| Compound | Space group | Functional | Remark | Result |
|---|---|---|---|---|
| GeSi | P-3m1 | DFT (PBE) | - | unit-cell volume 87.79 Å³; number of formula units Z 2 |
| Hf2O3Se | P4/nmm | r2SCAN+rVV10 | - | unit-cell volume (Z = 2) 152.2 Å³; volume per atom 12.68 Å³ |
| AuCuBi | P4/nmm | PET-OMat-S (machine-learned potential) | doubtful: it relaxed to a cell whose proportions differ from the given one's by over 8% | unit-cell volume (Z = 2) 121.0 Å³ |
| Heusler Co2TiSn | Fm-3m | r2SCAN meta-GGA | - | unit-cell volume (16 atoms) 222.2 Å³; volume per atom 13.89 Å³ |